monoclinic GdBiSO$_2$ (Cm)
functional: LC-ωPBE
remark: another spin order may be lower
total spin moment: 7.0 μB/formula unit

hexagonal Hf$_6$SiAs$_2$ (P-6)
functional: r2SCAN meta-GGA
magnetic moment: 0.00 μB/formula unit

monoclinic Li$_3$Cu$_3$Zn$_2$Al$_6$SeS$_{13}$ (P2)
functional: HSE06 hybrid DFT
total magnetic moment per formula unit: 0.00 μB

rhombohedral CrVO$_3$ (R-3)
functional: r²SCAN+U
total spin moment per formula unit: 0.00 μB

trigonal Mn$_3$MoN$_4$ (P-3m1)
functional: r2SCAN meta-GGA
total spin moment per formula unit: 0.00 μB

rhombohedral Mn$_5$FeO$_8$ (R-3)
functional: r2SCAN meta-GGA
total magnetic moment per formula unit: 7.0 μB

rhombohedral Ta$_2$CuBe$_3$ (R-3m)
functional: r2SCAN meta-GGA
magnetic moment: 0.52 μB/formula unit

orthorhombic KCaH$_3$ (Pnma)
functional: r2SCAN meta-GGA
net magnetic moment per formula unit: 0.00 μB

Ga2AlAs3 (I-4m2)
functional: HSE06 hybrid DFT
total magnetic moment per formula unit: 0.00 μB

trigonal FeTiTe$_2$ (P-3m1)
functional: r2SCAN meta-GGA
net magnetic moment: 0.00 μB per formula unit

PrY3Cu8P8 (I4mm)
functional: DFT (PBEsol)
remark: another spin order may be lower
net magnetic moment: 2.26 μB per formula unit

Sc4BS3 (Cmmm)
functional: r2SCAN meta-GGA
total magnetic moment: 0.00 μB/formula unit